DFT results

We ran r2SCAN+rVV10 on SO2Cl2 [Fdd2] (remark: has imaginary modes) and found that its minimum phonon frequency (negative if imaginary) is -32 cm⁻¹, its phonon cut-off frequency ν_max is 1427 cm⁻¹ and its highest zone-center longitudinal optical phonon frequency is 1427 cm⁻¹.

We ran r2SCAN+rVV10 on stannite Ag2CdGeSe4 (remark: has imaginary modes) and found that its minimum phonon frequency (negative if imaginary) is -12 cm⁻¹.

When In2Te3 [Cm] is calculated with r2SCAN+rVV10 (remark: has imaginary modes), the minimum phonon frequency (negative if imaginary) is -7 cm⁻¹, the phonon cut-off frequency ν_max is 193 cm⁻¹ and the highest zone-center longitudinal optical phonon frequency is 193 cm⁻¹.

When Rb2UF6 [Cmcm] is calculated with r2SCAN+U (remark: has imaginary modes), the minimum phonon frequency (negative if imaginary) is -24 cm⁻¹ and the phonon cut-off frequency ν_max is 502 cm⁻¹.